At the r2SCAN meta-GGA level, V2ZnGa in No. 123 shows a CIELAB lightness L* of 78, a CIELAB a* of 2, a CIE 1976 b* coordinate of -4 and a C* (CIELAB color) of 4.
At the HSE06 hybrid DFT level, Mg2ScCu in No. 139 shows a wavenumber of the lowest-lying optical phonon at the Brillouin zone centre (negative if imaginary) of 67.98 cm-1.
At the DFT (PBEsol) level, LaAlCO in No. 166 shows a bulk modulus B of 138 GPa.
At the r2SCAN+rVV10 level, RbGd2CuSe4 in No. 63 (at 600 K) shows a phonon frequency at 50% of cumulative κ_lat (grain size 100 nm) of 41 cm-1 and a phonon frequency at 90% of cumulative κ_lat (grain size 100 nm) of 90 cm-1.
According to r2SCAN+U shifted to the HSE06 gap, MnSb4O12 in P1 has a n∞ of 2.09, an optical permittivity ε_opt of 4.38, a 589 nm refractive index of 2.17, a birefringence Δn at long wavelengths of 0.036, a birefringence Δn at 589 nm of 0.042 and an Abbe coefficient of 17.
According to HSE06 hybrid DFT, substitutional silicon on the germanium site in YGeS in No. 139 (1 in 10) (remark: doubtful: it includes the strain energy of another functional's geometry) has a substitutional energy of 0.23 eV.
According to HSE06 hybrid DFT, ZrNbWPd in No. 71 (+2% uniaxial strain along [010]) has a wavenumber of the lowest-lying optical phonon at the Brillouin zone centre (negative if imaginary) of 49.22 cm-1.
According to HSE06 hybrid DFT, K3NbO4 in No. 121 has a density of 2.598 g cm⁻³, a mean NN distance of 2.157 angstrom, a length of lattice vector a of 5.703 angstrom, a lattice parameter c of 10.78 angstrom and an average K-site bond length (4 nearest neighbors) of 2.674 angstrom.
According to HSE06 hybrid DFT, an interstitial titanium atom in a-La2O3 (remark: this method failed its lab check; a learned potential made the glass) has a standard deviation of the (+4/+3) trap level above EV among sites of 0.21 eV, a standard deviation of the (+3/+2) trap level above EV among sites of 0.39 eV, a standard deviation of the (+2/+1) trap level above EV among sites of 0.13 eV, a standard deviation of the (+1/0) trap level above EV among sites of 0.23 eV, a standard deviation of the (+4/+2) trap level above EV among sites of 0.24 eV and a standard deviation of the (+3/+1) trap level above EV among sites of 0.23 eV.
At the r2SCAN meta-GGA level, LaRh4Zn8 in No. 139 shows an absorption cross section per particle volume (C_abs/V) for a small sphere immersed in water, 400 to 700 nm of 19 μm²/μm³ and an absorption cross section per particle volume (C_abs/V) for a small sphere immersed in water, 700 to 1350 nm of 4.9 μm²/μm³.
According to HSE06 hybrid DFT, an interstitial hydrogen atom in cubic spinel zinc indate has a trap level Et − Ev (+/0) of 2.92 eV and a trap depth Ec − Et (+/0) of 0.03 eV.
At the r2SCAN+rVV10 level, barium hafnium sulfide in No. 148 shows an energy above the convex hull of 88 meV per atom, an E_coh of 5.70 eV atom⁻¹, a density of 5.19 g cm⁻³ and a formation energy with SOC of -2.074 eV atom⁻¹.
According to r2SCAN+rVV10, RbK3Br4 in No. 65 has an n-type DOS effective mass of 0.38 mₑ, an effective DOS Nc (T = 300 K) of 5.9e+18 cm^-3, an energy separation between the two lowest conduction bands of 1.10 eV, an effective mass of a hole (m*h) of 3.0 mₑ, a hole DOS effective mass of 5.4 mₑ and an effective density of states at the valence band edge at 300 K of 3.2e+20 cm^-3.
According to vdW-DF2, the (100) surface plane of SrPtAuAl5 in No. 44 (6.2 Å film) has a work function φ of 3.70 eV.
According to r2SCAN + spin-orbit coupling, electron carriers in CaSn(AsO4)2 in No. 12 has an absolute Seebeck coefficient S(T = 600 K) at doping level N = 1e+18 cm⁻³ of -487 μV/K, an absolute Seebeck coefficient S(T = 600 K) at doping level N = 1e+19 cm⁻³ of -292 μV/K and an absolute Seebeck coefficient S(T = 600 K) at doping level N = 1e+20 cm⁻³ of -120 μV/K.
According to r2SCAN meta-GGA, AgPdO(PO4) in No. 2 has a critical temperature for antiferromagnetic order of 22 K, a mean-field ordering temperature of 34 K, a paramagnetic Curie–Weiss temperature of -12 K, a bandwidth of the spin-wave dispersion of 12 meV, a maximum magnon velocity of 4.8 km/s and a minimum spin-wave velocity of 1.6 km/s.
According to r2SCAN+rVV10, NaLiPo in P4/nmm has a me* (∥ ab) of 0.15 mₑ and an electron mass parallel to the c-axis of 0.16 mₑ.
At the r2SCAN meta-GGA level, Ca2Pt6BP in Pmmn shows a calcium electric field gradient (Vzz) of 0.37 ×10²¹ V/m², an electric field gradient asymmetry η at the calcium nucleus of 0.25, a magnitude of e²qQ/h at the Ca site of 0.364 MHz, a highest-frequency Ca NQR line of 0.077 MHz, a boron electric field gradient (Vzz) of 0.50 ×10²¹ V/m² and an electric field gradient asymmetry η at the boron nucleus of 0.38.
At the r2SCAN+rVV10 with HSE06 band edges level, a lead antisite on the sodium site in Na2PbI4 in No. 65 (in the growth that favours it most) shows a defect formation energy ΔHD,q (q = +1, EF = EV) of -1.52 eV, a defect formation energy ΔHD,q (q = -1, EF = EV) of 3.85 eV, a defect formation energy ΔHD,q (q = -2, EF = EV) of 6.90 eV and a defect formation energy ΔHD,q (q = -3, EF = EV) of 10.44 eV.
At the mBEEF level, Sc2Au2SnGe in P-4m2 (remark: doubtful: it includes the strain energy of another functional's geometry) shows a mixing enthalpy with respect to F-43m ScAuSn and F-43m ScAuGe of 12.30 meV per atom.
At the HSE12s level, SrPt2ZnIn in No. 119 shows a density of electronic states g(E) within roughly 0.4 eV on either side of the Fermi level of 0.360 states/eV per atom.
According to r2SCAN meta-GGA, Ba2Ag7Zn2 in No. 12 has a real permittivity ε′ at 633 nm of -11 and an imaginary part of the dielectric function at 633 nm of 7.6.
At the r2SCAN meta-GGA level, CdZn4O5 in I-4m2 (at 300 K) shows a phonon frequency below which 50% of the heat is carried of 73 cm-1 and a phonon frequency below which 90% of the heat is carried of 159 cm-1.
According to r2SCAN meta-GGA, La2Rh3AuAs4 in P-4m2 has an avg. Bader charge (La) of 1.62 e, an avg. Bader charge (Rh) of -0.49 e, an avg. Bader charge (Au) of -0.49 e and an avg. Bader charge (As) of -0.32 e.
At the r2SCAN meta-GGA level, Ti6Rh5Pt in No. 71 shows a Ti 3d partial density of states at the Fermi level per eV per Ti atom of 1.21, a Rh 4d partial density of states at the Fermi level per eV per Rh atom of 0.40 and a Pt 5d partial density of states at the Fermi level per eV per Pt atom of 0.27.
At the r2SCAN meta-GGA level, Zn7Al5 in No. 12 shows an absorptive part of the interband relative permittivity at 3 eV of 7.8 and an absorptive part of the interband relative permittivity at 5 eV of 1.6.
According to r2SCAN meta-GGA, nitrogen occupying Ge or Si lattice sites at the interface of Si0.75Ge0.25 on (001)-oriented silicon (1.69×10¹⁴ per cm²) (remark: another sort of site lies lower; the alloy is an ordered stand-in; a nearly equal site gives another shift) has a dopant segregation energy (interface minus Si bulk) of -0.13 eV, an E_seg (relative to bulk Si0.75Ge0.25) of -0.02 eV, a solute partitioning energy from silicon into Si0.75Ge0.25 of -0.12 eV and a change in the band offsets of Si0.75Ge0.25 relative to Si of 0.05 eV.
According to r2SCAN+rVV10 shifted to the HSE06 gap, H9Si3N in P-1 has an energy at which direct absorption first reaches 1 per micrometre of 5.80 eV, a calculated excess of the optical onset over the energy gap of 0.56 eV, an energy at which direct absorption first reaches 10 per micrometre of 7.49 eV, an optical absorption coefficient for vertical transitions at a wavelength of 589 nm of 0.00 per μm and a limiting efficiency of a 0.5-micrometre-thick solar cell based on the direct absorption spectrum of 0.0 %.
At the r2SCAN+rVV10 level, the (10-11) surface of In(OH)3 in R-3 shows a surface energy σ of 0.99 J/m².
At the r2SCAN meta-GGA level, Mg4Ni in No. 87 shows a magnitude of e²qQ/h at the Ni site of 6.22 MHz and a highest-frequency Ni NQR line of 3.11 MHz.
According to HSE06 hybrid DFT, K2PdTeS in No. 44 has a calculated band gap Eg of 1.54 eV.
At the r2SCAN+rVV10 level, CrSb3S8 in No. 166 shows a shear modulus μ of 24.8 GPa, an E of 61.2 GPa, a Poisson's ratio ν of 0.23, a density of 4.20 g cm⁻³, a bulk modulus of 29.7 GPa and an elastic anisotropy index Aᵁ of 3.8.